Simulation summary

Ti₂ZrS₄Se₂ (P3m1, trigonal) | r2SCAN+D3(BJ) | volume of the unit cell (Z = 1): 190.8 Å³
LiSiNO (Pca2₁, orthorhombic) | PBEsol | volume of the conventional unit cell (16 atoms): 157.0 Å³ | volume per atom: 9.815 Å³
caesium antimony bromide (Cs₃Sb₂Br₉) (P3̄m1, trigonal) | r2SCAN+rVV10 | unit cell volume: 513.1 Å³ | number of formula units Z: 1 | volume per atom: 36.65 Å³
AgCuCdGeSeS3 (P1) | SOGGA | conventional cell volume (Z = 1): 170.0 Å³
Li5Ni3O8 (Cm) | r2SCAN | unit-cell volume (64 atoms): 505.0 Å³
Co₃Ni₂Si₁₀ (Immm, orthorhombic) | PET-OMat-S (machine-learned potential) | volume of the unit cell: 386.9 Å³ | number of formula units Z: 2
RuGeS (Pmn2₁, orthorhombic) | PET-OMat-S (machine-learned potential) | unit cell volume: 97.11 Å³ | number of atoms in the cell: 6
Sr₂Bi₂ZnTi₃O₁₂ (R3, rhombohedral) | r2SCAN | unit cell volume (hexagonal axes, 120 atoms): 1495 Å³ | volume per atom: 12.46 Å³
LaSc₃N₄ (Cmmm, orthorhombic) | PET-OMAD-S (machine-learned potential) | cell volume V (Z = 2): 206.2 Å³ | volume per atom: 12.89 Å³
Gd3CoAl3Ge2 (P-62m) | r2SCAN | conventional cell volume (9 atoms): 176.4 Å³
Ta₃Nb₃Mo₂WMn₃ (Imm2, orthorhombic) | r2SCAN | volume of the conventional unit cell (24 atoms): 372.1 Å³ | volume per atom: 15.51 Å³
NiP4O12 (C2/c) | r2SCAN+U | volume of the conventional unit cell (68 atoms): 850.7 Å³
Sc₂NbO₅ (C2/m, monoclinic) | r2SCAN | volume of the conventional unit cell: 420.8 Å³ | number of atoms in the cell: 32
VFe₃ (Pm3̄m, cubic) | r2SCAN (remark: doubtful) | volume of the conventional unit cell: 48.56 Å³ | number of formula units Z: 1
Li₁₁Cu₇Sb₂ (P3̄m1, trigonal) | r2SCAN | conventional cell volume (20 atoms): 308.2 Å³ | volume per atom: 15.41 Å³
SbSe₃ (P4/mmm, tetragonal) | PBE+D3(BJ) | unit-cell volume (Z = 1): 94.53 Å³
SnSb₂Te₄ (R3̄m, rhombohedral) | rev-vdW-DF2 | unit-cell volume (hexagonal axes): 685.3 Å³ | number of formula units Z: 3
CdBeSSe (P3m1) | r2SCAN | conventional cell volume: 84.24 Å³ | number of formula units Z: 1
ordered ZnS₀.₈Te₀.₂ (I4̄m2, tetragonal) | PBEsol | unit cell volume: 415.8 Å³ | number of atoms in the cell: 20
Cs₂HgSe₂ (Pbam, orthorhombic) | r2SCAN+D3 | unit cell volume (10 atoms): 405.0 Å³
CoPtNi₂Cu₄ (I4mm, tetragonal) | PET-OMat-S (machine-learned potential) | volume of the unit cell: 191.5 Å³ | number of atoms in the cell: 16
Ba₂GeTe₃ (P3̄m1, trigonal) | PBEsol | unit cell volume (12 atoms): 433.5 Å³
Eu4H3Cl5 (P-42m) | PBE | conventional cell volume: 253.2 Å³ | number of formula units Z: 1
Cu₂ZnTiS₄ (I4̄2m, tetragonal) | r2SCAN | volume of the unit cell: 301.2 Å³ | number of formula units Z: 2 | volume per atom: 18.83 Å³
SnHfO₄ (Cmmm, orthorhombic) | r2SCAN | conventional cell volume: 147.6 Å³ | number of atoms in the cell: 12
ZnGa₃Y₄ (Imm2, orthorhombic) | PET-OMAD-S (machine-learned potential) | conventional cell volume: 363.2 Å³ | number of formula units Z: 2
CsBa2Au3 (Cmcm) | PBE | unit-cell volume: 887.8 Å³ | number of formula units Z: 4
SrSe₂ (I4/mcm, tetragonal) | PBEsol | unit cell volume: 320.9 Å³ | number of formula units Z: 4
Na₂HgSnSeS₃ (P1, triclinic) | r2SCAN | volume of the unit cell (Z = 1): 222.8 Å³ | volume per atom: 27.85 Å³
GeSi₂ (Imm2, orthorhombic) | r2SCAN | unit-cell volume: 250.6 Å³ | number of atoms in the cell: 12
P₂Te₃ (C2/m, monoclinic) | r2SCAN+D3(BJ) | volume of the conventional unit cell: 549.2 Å³ | number of atoms in the cell: 20
14H-carborundum (P3m1, trigonal) | PBEsol | unit-cell volume: 290.9 Å³ | number of atoms in the cell: 28 | volume per atom: 10.39 Å³